DFT results

hafnium tantalum nitride HfTaN in P3m1, trigonal by r2SCAN, harmonic => ratio of the lowest phonon gap's upper edge to its lower by r2SCAN (1 if there is no gap) 2.29, zero-point energy by r2SCAN 50.7 meV per atom, vibrational entropy at 298 K by r2SCAN 77.7 J/(mol K)
ε-TaN in P-62m, hexagonal by r2SCAN, harmonic => ratio of the lowest phonon gap's upper edge to its lower by r2SCAN (1 if there is no gap) 2.18, zero-point energy by r2SCAN 74.4 meV per atom, vibrational entropy at 298 K by r2SCAN 36.0 J/(mol K); vs measured: TaN (phase not stated): standard entropy 41.8 J/(mol K) (single crystal, 298 K)
lutetium tantalum phosphide LuTaP2 in P63/mmc, hexagonal by r2SCAN, harmonic => ratio of the lowest phonon gap's upper edge to its lower by r2SCAN (1 if there is no gap) 1.62, zero-point energy by r2SCAN 41.0 meV per atom, vibrational entropy at 298 K by r2SCAN 113.6 J/(mol K)
AgHgBeInTe4 in I-4, tetragonal by r2SCAN, harmonic => ratio of the lowest phonon gap's upper edge to its lower by r2SCAN (1 if there is no gap) 2.24, zero-point energy by r2SCAN 24.9 meV per atom, vibrational entropy at 298 K by r2SCAN 351.2 J/(mol K)
lithium hafnium tantalum phosphide LiHf2Ta3P6 in P63/mcm, hexagonal by r2SCAN, harmonic => ratio of the lowest phonon gap's upper edge to its lower by r2SCAN (1 if there is no gap) 1.55, zero-point energy by r2SCAN 44.1 meV per atom, vibrational entropy at 298 K by r2SCAN 337 J/(mol K)
Ta2CP in P63/mmc by r2SCAN, harmonic => ratio of the lowest phonon gap's upper edge to its lower by r2SCAN (1 if there is no gap) 1.51, zero-point energy by r2SCAN 56.8 meV per atom, vibrational entropy at 298 K by r2SCAN 93.6 J/(mol K)